DFT results

| formula | space group | functional | remark | result |
|---|---|---|---|---|
| Ba$_3$SrNi$_2$O$_8$ | Amm2, #38 | PET-OMat-S (machine-learned potential) | - | cell volume V 420.8 Å³; number of formula units Z 2; volume per atom 15.03 Å³ |
| Y$_2$ZnSe$_4$ | P6$_3$mc, #186 | r2SCAN+rVV10 | - | cell volume V (28 atoms) 749.0 Å³ |
| Ca$_4$Gd$_2$Mg$_3$ | I4/mmm, #139 | GGA-PBE | - | cell volume V (Z = 2) 603.5 Å³ |
| TiO2(B) | C2/m | MACE-MPA-0 (machine-learned potential) | - | cell volume V 295.3 Å³; number of atoms in the cell 24 |
| Ti$_4$SeS | P$\bar{6}$m2, #187 | PET-MAD-S 1.6 (machine-learned potential) | - | cell volume V 100.4 Å³; number of formula units Z 1 |
| TiMoCu | P4/nmm, #129 | PET-OMat-S (machine-learned potential) | - | cell volume V (6 atoms) 87.98 Å³ |
| Pd$_4$Pt$_4$Si$_3$Ge | I4mm, #107 | GGA-PBEsol | - | cell volume V (24 atoms) 359.5 Å³ |
| Gd$_2$Pd$_6$Si | R$\bar{3}$m, #166 | r2SCAN meta-GGA | - | cell volume V (hexagonal axes, Z = 3) 477.1 Å³ |
| MgCdZnO$_3$ | Cm, #8 | GGA-PBEsol | - | cell volume V 157.8 Å³; number of formula units Z 2 |
| ZrSiGe$_2$O$_8$ | P$\bar{1}$, #2 | rigid-ion Morse (force field) | - | cell volume V 119.1 Å³; number of formula units Z 1 |
| NiCu5 | P2/m | r2SCAN meta-GGA | - | cell volume V 67.35 Å³; number of atoms in the cell 6 |
| NaAg$_4$P$_2$ | Cmmm, #65 | r2SCAN+rVV10 | - | cell volume V 249.3 Å³; number of atoms in the cell 14; volume per atom 17.81 Å³ |
| WNbSeTe$_3$ | P3m1, #156 | vdW-DF-cx | - | cell volume V (Z = 2) 293.6 Å³ |
| Ti$_6$Ge | Cmcm, #63 | r2SCAN meta-GGA | - | cell volume V 1389 Å³; number of formula units Z 12; volume per atom 16.54 Å³ |
| La$_3$Ni$_2$Sn$_7$ | Cmmm, #65 | SevenNet-0 (machine-learned potential) | - | cell volume V (24 atoms) 601.4 Å³ |
| MnCo3Ge2 | P-3m1 | r2SCAN meta-GGA | - | cell volume V 70.32 Å³; number of atoms in the cell 6 |
| InTiS$_2$ | R$\bar{3}$m, #166 | r2SCAN meta-GGA | - | cell volume V (hexagonal axes, 12 atoms) 256.1 Å³; volume per atom 21.34 Å³ |
| FePd$_4$Mn$_4$ | C2/m, #12 | PET-OMat-S (machine-learned potential) | not the ground state | cell volume V (Z = 2) 265.2 Å³ |
| GaRuO$_4$ | P2/c, #13 | r2SCAN meta-GGA | - | cell volume V 122.0 Å³; number of atoms in the cell 12 |
| NaYZn$_2$Se$_4$ | R$\bar{3}$m, #166 | r2SCAN+rVV10 | - | cell volume V (hexagonal axes) 578.2 Å³; number of formula units Z 3 |
| RuCoPdSi$_6$ | Imm2, #44 | GGA-PBE | - | cell volume V (Z = 2) 260.9 Å³ |
| Be3As2 | I-42d | r2SCANh | - | cell volume V (Z = 4) 294.4 Å³ |
| FeRh$_2$In | Fm$\bar{3}$m, #225 | MACE-MPA-0 (machine-learned potential) | - | cell volume V (16 atoms) 246.1 Å³; volume per atom 15.38 Å³ |
| Ca$_2$Ge | P6$_3$/mmc, #194 | MACE-MPA-0 (machine-learned potential) | - | cell volume V (6 atoms) 161.1 Å³ |